Yb(CH3ON)2(HCO2)3 (C2, No. 5) by r2SCAN shifted to the HSE06 gap → RI at 589 nm (vibration direction 33° from a) 1.55, n (λ = 589 nm, E at 52° to c) 1.57, index of refraction for b-polarized light (589 nm) 1.58
ZnFeO(BO3) (Pmc21, No. 26) by r2SCAN+U shifted to the HSE06 gap → refractive index along the a axis at 589 nm 2.02, index of refraction for b-polarized light (589 nm) 2.13, n_c(589 nm) 2.04
C18H48GeSi3Sn (R3, No. 146) by r2SCAN+rVV10 shifted to the HSE06 gap → refractive index at 589 nm (E ⊥ c) 1.70, n_c(589 nm) 1.72
Gd2O2(CN2) (P-3m1) by r2SCAN shifted to the HSE06 gap → refractive index at 589 nm (E ⊥ c) 1.92, n_c(589 nm) 2.25
LiCmCl4 (I41/a, No. 88) by r2SCAN shifted to the HSE06 gap → refractive index at 589 nm (E ⊥ c) 1.81, n_c(589 nm) 1.83
rubidium magnesium bismuth antimonide RbMg4BiSb2 (P4/mmm, No. 123) by r2SCAN+rVV10 shifted to the HSE06 gap → refractive index at 589 nm (E ⊥ c) 3.62, n_c(589 nm) 3.69
C2H8NNaO6P2 (P-1, No. 2) by r2SCAN+rVV10 shifted to the HSE06 gap → n (λ = 589 nm, E at 27° to b) 1.57, n (λ = 589 nm, E at 30° to c) 1.60, RI at 589 nm (vibration direction 28° from a) 1.62
Na2SrP2S6·8H2O (C2/c, No. 15) by r2SCAN+rVV10 shifted to the HSE06 gap → n (λ = 589 nm, E at 28° to c) 1.86, RI at 589 nm (vibration direction 54° from a) 1.91, index of refraction for b-polarized light (589 nm) 1.91
rubidium bismuth chloride Rb3Bi2Cl9 (P321, No. 150) by r2SCAN+rVV10 shifted to the HSE06 gap → refractive index at 589 nm (E ⊥ c) 1.94, n_c(589 nm) 1.95
Li2MgGeSe4 (Pmn21, No. 31) by r2SCAN shifted to the HSE06 gap → refractive index along the a axis at 589 nm 2.34, index of refraction for b-polarized light (589 nm) 2.34, n_c(589 nm) 2.35
lead mercury cadmium fluoride PbHgCdF6 (P-31c, No. 163) by r2SCAN shifted to the HSE06 gap → refractive index at 589 nm (E ⊥ c) 1.74, n_c(589 nm) 1.70
Hg3(SO4)2(OH)2·H2O (C2/c) by r2SCAN+rVV10 shifted to the HSE06 gap → RI at 589 nm (vibration direction 44° from a) 1.79, n (λ = 589 nm, E at 35° to c) 1.81, index of refraction for b-polarized light (589 nm) 1.91
cesium gold iodide Cs8Au3I4 (C2/m, No. 12) by r2SCAN+rVV10 shifted to the HSE06 gap → n (λ = 589 nm, E at 13° to c) 1.79, index of refraction for b-polarized light (589 nm) 1.82, RI at 589 nm (vibration direction 57° from a) 1.85
SnTcF6 (R-3) by r2SCAN shifted to the HSE06 gap → refractive index at 589 nm (E ⊥ c) 1.77, n_c(589 nm) 1.81
Ca3Cu2O4F2 (I4/mmm, No. 139) by r2SCAN shifted to the HSE06 gap → refractive index at 589 nm (E ⊥ c) 2.41, n_c(589 nm) 1.79
ZnGaAlTeSe3 (P1, No. 1) by r2SCAN+rVV10 shifted to the HSE06 gap → RI at 589 nm (vibration direction 44° from a) 2.77, n (λ = 589 nm, E at 57° to b) 2.80, n (λ = 589 nm, E at 32° to c) 2.83
RbCu2P2S6 (P-1, No. 2) by r2SCAN+rVV10 shifted to the HSE06 gap → n (λ = 589 nm, E at 49° to b) 1.95, RI at 589 nm (vibration direction 3° from a) 1.97, n (λ = 589 nm, E at 44° to c) 2.17
lanthanum scandium sulfide La3ScS6 (R-3, No. 148) by r2SCAN+rVV10 shifted to the HSE06 gap → refractive index at 589 nm (E ⊥ c) 2.52, n_c(589 nm) 2.46
sodium actinium ruthenium hydride NaAcRuH6 (P3m1, No. 156) by r2SCAN shifted to the HSE06 gap → refractive index at 589 nm (E ⊥ c) 2.38, n_c(589 nm) 2.27
C11H15N5O6 (P21) by r2SCAN+rVV10 shifted to the HSE06 gap → RI at 589 nm (vibration direction 40° from a) 1.65, index of refraction for b-polarized light (589 nm) 1.81, n (λ = 589 nm, E at 45° to c) 2.31
samarium ytterbium sulfide SmYbS3 (Cmcm, No. 63) by r2SCAN shifted to the HSE06 gap → refractive index along the a axis at 589 nm 1.82, index of refraction for b-polarized light (589 nm) 3.06, n_c(589 nm) 2.02
strontium manganese hafnium sulfide Sr2MnHfS5 (Cmc21, No. 36) by r2SCAN shifted to the HSE06 gap → refractive index along the a axis at 589 nm 2.68, index of refraction for b-polarized light (589 nm) 2.63, n_c(589 nm) 2.48
Cs3Tl(SeO3)2 (P-3m1, No. 164) by r2SCAN shifted to the HSE06 gap + spin-orbit coupling → refractive index at 589 nm (E ⊥ c) 1.88, n_c(589 nm) 1.78
C4H2CdN2O2 (C2/c, No. 15) by r2SCAN+rVV10 shifted to the HSE06 gap → RI at 589 nm (vibration direction 29° from a) 1.67, index of refraction for b-polarized light (589 nm) 2.06, n (λ = 589 nm, E at 14° to c) 2.22
sodium nickel platinum oxide Na2NiPtO4 (P2/m, No. 10) by r2SCAN+U shifted to the HSE06 gap → n (λ = 589 nm, E at 30° to c) 2.05, index of refraction for b-polarized light (589 nm) 2.28, RI at 589 nm (vibration direction 11° from a) 2.30
CsNa2TlF6 (R3) by r2SCAN shifted to the HSE06 gap → refractive index at 589 nm (E ⊥ c) 1.51, n_c(589 nm) 1.50
rubidium barium indium phosphide RbBaInP2 (C2/m, No. 12) by r2SCAN+rVV10 shifted to the HSE06 gap → refractive index along the a axis at 589 nm 3.06, index of refraction for b-polarized light (589 nm) 3.13, refractive index at 589 nm normal to the ab plane 3.36
NiSi(BO3)2 (R-3, No. 148) by r2SCAN+U shifted to the HSE06 gap → refractive index at 589 nm (E ⊥ c) 1.82, n_c(589 nm) 1.75
Cs2I3O8(IO3) (P63, No. 173) by r2SCAN shifted to the HSE06 gap → refractive index at 589 nm (E ⊥ c) 2.04, n_c(589 nm) 1.94
barium mercury sulfide Ba2HgS3 (Pnma, No. 62) by r2SCAN+rVV10 shifted to the HSE06 gap → refractive index along the a axis at 589 nm 2.56, index of refraction for b-polarized light (589 nm) 2.64, n_c(589 nm) 2.54
AuSO4 (P-1, No. 2) by r2SCAN+rVV10 shifted to the HSE06 gap → n (λ = 589 nm, E at 49° to c) 1.70, n (λ = 589 nm, E at 29° to b) 2.05, RI at 589 nm (vibration direction 53° from a) 2.74
francium bromide FrBr2 (I4/mmm, No. 139) by r2SCAN+rVV10 shifted to the HSE06 gap → refractive index at 589 nm (E ⊥ c) 1.68, n_c(589 nm) 3.71